Computed values

Ac₂NSeBr (space group C2/m) by r2SCAN+rVV10 → electron band mass 0.45 m_0
Cs2NiP2S6 (space group P21/c) by r2SCAN+rVV10 → electron band mass 37.00 m_0
ordered Ta₀.₅Nb₀.₅CoSn (space group Pm) by DFT (r2SCAN) → electron band mass 1.40 m_0
rock-salt NaBr, +2% uniaxial strain along [110] by LDA+SOC → electron band mass 0.30 m_0